With DFT-HSE06, we obtain for Al-site Si (SiAl) in chalcopyrite GaAlP2 a transition level above valence band (+1/0) of 2.24 eV and a transition level below conduction band (+1/0) of 0.05 eV.

Calculations on La5Zn4Ge [P4/mmm] with DFT-r2SCAN yield a width of hyperbolic range of 0.00 eV and a mean interband ε2 from 800 to 2500 nm of 38.

With DFT-r2SCAN, we obtain for Fe–Ni–B metallic glass (50 at.% Fe, 26 at.% Ni and 24 at.% B) (remark: a learned potential made the glass) a density of 7.581 g/cm³, a mean coordination of 12, a mean bond length of 2.420 Å and a formation energy of -0.026 eV/atom.

Calculations on Pb6MoO6(BO3)2 [Cmcm] with DFT-HSE06 yield a computed band gap of 3.00 eV.

With DFT-r2SCAN, we obtain for Si-site Eu (EuSi) in a-Si3N4 (site-to-site average) (remark: the same calculation in HSE06 failed its lab check in oxides; a learned potential made the glass) a transition level above valence band (0/-1) of 0.26 eV and a transition level above valence band (-1/-2) of 2.17 eV.

Calculations on LiScRhH6 [F-43m] with DFT-r2SCAN yield a magnetic moment of 0.00 μB/atom.

Calculations on AlSiSe3 [P-31m] with r²SCAN+rVV10 and r²SCAN yield an electron Frohlich coupling of 0.403, an electron polaron binding of 15 meV, an electron polaron mass of 0.19 m_e, a hole Frohlich coupling of 1.07, a hole polaron binding of 41 meV and a hole polaron mass of 1.3 m_e.

With DFT-HSE06, we obtain for GaAlSb2 [R3m] a computed band gap of 1.05 eV.

With DFT-r2SCAN, we obtain for CoRhIO6 [P-31c] an electrons per atom (filled shells, O 2p) of 4.8 and a band centre from the valence band top (filled shells, O 2p) of -4.29 eV.

Calculations on YNi2Cu3 [P6/mmm] with DFT-r2SCAN yield a highest phonon energy of 40 meV.

Calculations on interstitial H in MgGeO3 [Pbca] with DD-RSH-CAM yield a transition level above valence band (+1/-1) of 5.87 eV and a transition level below conduction band (+1/-1) of 1.28 eV.

Calculations on Bi2Mo3O12 [C2/c] with DFT-r2SCAN yield an energy above hull of 0.0 meV/atom, a cohesive energy of 5.18 eV/atom, a density of 6.08 g/cm³ and a formation energy with spin-orbit coupling of -1.845 eV/atom. In experiments on Bi2Mo3O12 (P21/c), the density is 5.95 g/cm³.

With DFT-r2SCAN, we obtain for CdGeO3 perovskite a mean on site force constant (Cd) of 163 N/m, a mean on site force constant (Ge) of 346 N/m and a mean on site force constant (O) of 209 N/m.

Calculations on Al8C3N4 [R-3m] with DFT-r2SCAN yield a mean linear thermal expansion (200 K) of 2.7 ppm/K, a mean linear thermal expansion (300 K) of 4.3 ppm/K, a mean linear thermal expansion (400 K) of 5.3 ppm/K, a mean linear thermal expansion (500 K) of 5.9 ppm/K, a mean linear thermal expansion (700 K) of 6.5 ppm/K and a mean linear thermal expansion (1000 K) of 6.9 ppm/K.

With r²SCAN, against HSE06's band edges, we obtain for S-site P (PS) in Cs2Zn3S4 [Ibam] a defect's donor level, below the conduction-band bottom of 2.76 eV, a dopant acceptor level above the valence-band top of 1.53 eV and a defect's deepest level, from the nearer band edge of 1.53 eV.

Calculations on Y4InGaO [Pm] with DFT-r2SCAN yield a volume of 25.5 Å³/atom.